NaMnSeS in Pmmn, #59 was studied in r2SCAN shifted to the HSE06 gap, where its refractive index n (λ → ∞) equals 2.80, its high-frequency dielectric constant equals 7.84, its refractive index at 589 nm equals 3.63, its zero-frequency electronic birefringence Δn(0) equals 0.718, its optical birefringence at 589 nm equals 1.908 and its threshold energy for direct absorption of 1 per micrometer equals 1.50 eV.

Na₄Ni₃MnO₈ in C2/m, #12 was studied in r2SCAN+U shifted to the HSE06 gap, where its refractive index n (λ → ∞) equals 2.25, its high-frequency dielectric constant equals 5.06, its refractive index at 589 nm equals 2.65, its zero-frequency electronic birefringence Δn(0) equals 0.316, its optical birefringence at 589 nm equals 0.668 and its threshold energy for direct absorption of 1 per micrometer equals 2.17 eV.